{"formula": "MgCd5S2Te4", "sg": "No. 156", "xc": "LDA", "volume of the unit cell [Å³]": 351.8, "number of atoms in the cell": 12, "volume per atom [Å³]": 29.31}
{"formula": "NaZn4AsP2", "sg": "No. 166", "xc": "r2SCAN", "volume of the unit cell (hexagonal axes) [Å³]": 457.9, "number of formula units Z": 3}
{"formula": "Nb3Cd2", "sg": "No. 69", "xc": "r2SCAN", "volume of the unit cell (20 atoms) [Å³]": 384.3, "volume per atom [Å³]": 19.22}
{"formula": "Si7C", "sg": "No. 146", "xc": "LDA", "volume of the unit cell (hexagonal axes) [Å³]": 366.5, "number of atoms in the cell": 24, "volume per atom [Å³]": 15.27}